Calculations on Ti$_2$AuC MAX phase with DFT-r2SCAN yield an energy above hull of 34 meV/atom, a cohesive energy of 5.83 eV/atom, a states at Fermi level of 0.83 per eV per atom, an unenhanced Sommerfeld coefficient of 7.84 mJ/(mol K²), a density of 9.14 g/cm³ and a formation energy with spin-orbit coupling of -0.748 eV/atom.
With DFT-r2SCAN, we obtain for tetragonal Ca$_3$ScPd$_4$ (P4/mmm) an energy above hull of 10 meV/atom, a cohesive energy of 4.06 eV/atom, a states at Fermi level of 0.45 per eV per atom, an unenhanced Sommerfeld coefficient of 8.48 mJ/(mol K²) and a density of 5.96 g/cm³.
With DFT-r2SCAN, we obtain for hexagonal SrMgGa$_4$ (P6/mmm) an energy above hull of 63 meV/atom, a cohesive energy of 2.83 eV/atom, a states at Fermi level of 0.37 per eV per atom, an unenhanced Sommerfeld coefficient of 5.16 mJ/(mol K²) and a density of 5.12 g/cm³.
With DFT-r2SCAN, we obtain for orthorhombic Ba$_3$Ga$_3$Si$_2$ (Cmcm) an energy above hull of 51 meV/atom, a cohesive energy of 3.52 eV/atom, a states at Fermi level of 0.29 per eV per atom, an unenhanced Sommerfeld coefficient of 5.52 mJ/(mol K²) and a density of 4.91 g/cm³.
With DFT-r2SCAN, we obtain for orthorhombic Ca$_3$In$_4$Sn (Cmcm) an energy above hull of 48 meV/atom, a cohesive energy of 2.97 eV/atom, a states at Fermi level of 0.36 per eV per atom, an unenhanced Sommerfeld coefficient of 6.80 mJ/(mol K²), a density of 5.13 g/cm³ and a formation energy with spin-orbit coupling of -0.589 eV/atom.
Calculations on tetragonal CaRuPtSi$_2$ (I$\bar{4}$m2) with DFT-r2SCAN yield an energy above hull of 0.0 meV/atom, a cohesive energy of 5.63 eV/atom, a states at Fermi level of 0.28 per eV per atom, an unenhanced Sommerfeld coefficient of 3.35 mJ/(mol K²), a density of 7.73 g/cm³ and a formation energy with spin-orbit coupling of -0.941 eV/atom.
Calculations on monoclinic BaMg$_9$Ag$_3$ (C2/m) with DFT-r2SCAN yield an energy above hull of 31 meV/atom, a cohesive energy of 2.13 eV/atom, a states at Fermi level of 0.47 per eV per atom, an unenhanced Sommerfeld coefficient of 14.6 mJ/(mol K²) and a density of 3.79 g/cm³.
Calculations on orthorhombic Hf$_2$PdGa (Amm2) with DFT-r2SCAN yield an energy above hull of 54 meV/atom, a cohesive energy of 5.51 eV/atom, a states at Fermi level of 0.79 per eV per atom, an unenhanced Sommerfeld coefficient of 7.40 mJ/(mol K²), a density of 11.99 g/cm³ and a formation energy with spin-orbit coupling of -0.592 eV/atom.